First-principles data

In2HgTe4 (R3), temperature: 600, bands: hse06, carriers: holes, doping: 19 by AMSET without the carriers' screening of phonons (r2SCAN's bands fitted to HSE06's, with spin-orbit coupling) => p-type Seebeck coefficient S (10¹⁹ cm⁻³, 600 K, AMSET) 401 uV/K, AMSET-calculated p-type power factor maximized over carrier concentration at 600 K 6.3 μW/(cm K²), maximum p-type power factor along the best axis at 600 K from AMSET 8.8 μW/(cm K²), p-type power factor anisotropy at 600 K (AMSET, best-axis peak over worst-axis value at the same doping) 1.7, maximum p-type thermoelectric figure of merit at 600 K (assumed κ_L) 0.32
Cu2SiTe3 (Cc) by AMSET without the carriers' screening of phonons (r2SCAN's bands fitted to HSE06's, with spin-orbit coupling) => p-type Seebeck coefficient S (10¹⁹ cm⁻³, 600 K, AMSET) 304 uV/K, inverse hole lifetime due to polar phonons in the impurity-free crystal at 600 K 12.6 per ps, ratio of POP to total scattering rate for holes in the pristine crystal at T = 600 K 79 %, hole conductivity σ_p from AMSET (10¹⁹ holes/cm³, 600 K) 259 S/cm